Within PBEsol, cubic AuPdTi$_6$ [Pm-3, cubic] is found to have a net magnetization of 0.00 Bohr magnetons per atom. UCu2P2 [P-3m1] (+2.25% biaxial strain in the (10-10) plane, other dimensions held) was studied in TM, where its net magnetization equals 0.40 Bohr magnetons per atom. Within r²SCAN+rVV10, monoclinic UTl$_2$Cl$_4$F$_2$ [C2/m, monoclinic] is found to have a net magnetization of 0.00 Bohr magnetons per atom. Within r²SCAN+U, monoclinic ZrVP$_2$O$_8$ [C2/m, monoclinic] is found to have a net magnetization of 0.00 Bohr magnetons per atom.